Simulation summary

r²SCAN gives N(O)-B(Si) in zircon-type hafnium silicate a metastable (2+/3+) thermodynamic transition level above the valence band edge of 1.34 eV and a metastable (-/0) thermodynamic transition level above the valence band edge of 1.65 eV.
HSE06 predicts that Si(Al)-Si(Al) in θ-alumina has a metastable (+/2+) thermodynamic transition level above the valence band edge of 5.75 eV, a metastable (+/2+) thermodynamic transition level below the conduction band edge of 0.82 eV, a metastable (0/+) thermodynamic transition level above the valence band edge of 4.80 eV, a metastable (0/+) thermodynamic transition level below the conduction band edge of 1.77 eV, a metastable (2-/-) thermodynamic transition level above the valence band edge of 5.75 eV and a metastable (2-/-) thermodynamic transition level below the conduction band edge of 0.82 eV.
r²SCAN gives a vacancy of N next to interstitial H in wurtzite AlN (space group P63mc) a metastable (0/+) thermodynamic transition level above the valence band edge of 2.43 eV.
HSE06 predicts that Mg(Sc)-F(O) in cubic scandium oxide (remark: a level of F_O–Mg_Sc(-2) may be missing) has a metastable (2-/-) thermodynamic transition level above the valence band edge of 5.61 eV and a metastable (2-/-) thermodynamic transition level below the conduction band edge of 0.08 eV.
r²SCAN gives V(Zr)-Ge(Zr) in baddeleyite (zirconia) (remark: the host may rearrange around Ge_Zr–v_Zr(-2)) a metastable (2-/-) thermodynamic transition level above the valence band edge of 1.01 eV and a metastable (3-/2-) thermodynamic transition level above the valence band edge of 1.41 eV.
HSE06 gives W on Hf's site next to Y on Hf's site in HfZrO4 (space group Pc) (an ordered alloy) (remark: some electrons of W_Hf–Y_Hf(-4) may be the host's own) a metastable (4-/3-) thermodynamic transition level above the valence band edge of 5.01 eV and a metastable (4-/3-) thermodynamic transition level below the conduction band edge of 0.57 eV.
HSE06 gives N(O)-Cl(O) in beta-gallium oxide (space group C2/m) (remark: Cl_O–N_O(+4) may not be converged) a metastable (3+/4+) thermodynamic transition level above the valence band edge of 1.09 eV and a metastable (3+/4+) thermodynamic transition level below the conduction band edge of 3.10 eV.
HSE06 gives H(i)-Sb(Si) in Si (silicon) a metastable (+/2+) thermodynamic transition level above the valence band edge of 0.64 eV and a metastable (+/2+) thermodynamic transition level below the conduction band edge of 0.50 eV.
HSE06 predicts that Al on Ti's site next to N on O's site in anatase TiO2 (space group I41/amd) has a metastable (+/2+) thermodynamic transition level above the valence band edge of 1.94 eV, a metastable (+/2+) thermodynamic transition level below the conduction band edge of 1.71 eV, a metastable (2-/-) thermodynamic transition level above the valence band edge of 1.98 eV and a metastable (2-/-) thermodynamic transition level below the conduction band edge of 1.67 eV.
HSE06 gives Li on Zn's site next to interstitial H in zinc-blende ZnSe (space group F-43m) a metastable (2-/-) thermodynamic transition level above the valence band edge of 1.57 eV and a metastable (2-/-) thermodynamic transition level below the conduction band edge of 0.84 eV.
HSE06 predicts that H(i)-F(i) in m-hafnium oxide (remark: F_i–H_i can rearrange into a lower defect) has a metastable (-/0) thermodynamic transition level above the valence band edge of 5.57 eV, a metastable (-/0) thermodynamic transition level below the conduction band edge of 0.11 eV, a metastable (2-/-) thermodynamic transition level above the valence band edge of 3.32 eV and a metastable (2-/-) thermodynamic transition level below the conduction band edge of 2.37 eV.
HSE06 predicts that Y on Ca's site next to Y on Ca's site in CaF2 (space group Fm-3m) (remark: the host may rearrange around Y_Ca–Y_Ca(0)) has a metastable (0/+) thermodynamic transition level above the valence band edge of 7.93 eV and a metastable (0/+) thermodynamic transition level below the conduction band edge of 1.52 eV.
r²SCAN predicts that Mg(B)-B(N) in h-boron nitride (space group P63/mmc) has a metastable (2-/-) thermodynamic transition level above the valence band edge of 4.65 eV.
HSE06 predicts that H(i)-Ti(Si) in 4H-silicon carbide has a metastable (0/+) thermodynamic transition level above the valence band edge of 2.11 eV, a metastable (0/+) thermodynamic transition level below the conduction band edge of 1.03 eV, a metastable (-/0) thermodynamic transition level above the valence band edge of 1.56 eV and a metastable (-/0) thermodynamic transition level below the conduction band edge of 1.58 eV.
r²SCAN gives V(N)-Mg(Si) in beta-silicon nitride (space group P63/m) a metastable (0/+) thermodynamic transition level above the valence band edge of 0.89 eV and a metastable (-/0) thermodynamic transition level above the valence band edge of 0.42 eV.
HSE06 predicts that H(i)-Cl(S) in zinc-blende ZnS has a metastable (0/+) thermodynamic transition level above the valence band edge of 0.77 eV and a metastable (0/+) thermodynamic transition level below the conduction band edge of 2.60 eV.
HSE06 predicts that Zn(In)-C(P) in InP (indium phosphide) (remark: C_P–Zn_In(+2) can rearrange into a lower defect; the host may rearrange around C_P–Zn_In(+2)) has a metastable (+/2+) thermodynamic transition level above the valence band edge of 0.14 eV and a metastable (+/2+) thermodynamic transition level below the conduction band edge of 1.21 eV.
HSE06 predicts that a P(Si) center in α-quartz silica (space group P3221) has a metastable (0/+) thermodynamic transition level above the valence band edge of 6.40 eV, a metastable (0/+) thermodynamic transition level below the conduction band edge of 1.39 eV, a metastable (-/0) thermodynamic transition level above the valence band edge of 5.66 eV and a metastable (-/0) thermodynamic transition level below the conduction band edge of 2.13 eV.
r²SCAN predicts that V(Ga)-Cd(Ga) in GaP (gallium phosphide) (remark: Cd_Ga–v_Ga(0) can rearrange into a lower defect; the host may rearrange around Cd_Ga–v_Ga(0); Cd_Ga–v_Ga can rearrange into a lower defect) has a metastable (-/0) thermodynamic transition level above the valence band edge of 0.98 eV.
HSE06 gives Li(i)-N(As) in GaAs (gallium arsenide) (remark: the host may rearrange around N_As–Li_i(-1)) a metastable (-/0) thermodynamic transition level above the valence band edge of 1.03 eV and a metastable (-/0) thermodynamic transition level below the conduction band edge of 0.32 eV.